MnCuZn2 [P4/mmm] by SevenNet-l3i5 (machine-learned potential) => volume of the unit cell (4 atoms) 52.92 Å³
Ba8Bi4O17 [Cm] by hybrid DFT (HSE06) => volume of the conventional unit cell 1045 Å³, number of formula units Z 2
Li2TaSbO6 [R3] by DFT (r2SCAN) => conventional cell volume (hexagonal axes) 311.4 Å³, number of formula units Z 3, volume per atom 10.38 Å³
tungsten sulfoselenide (WSeS) [P-3m1] by optB88-vdW => volume of the unit cell 118.7 Å³, number of formula units Z 2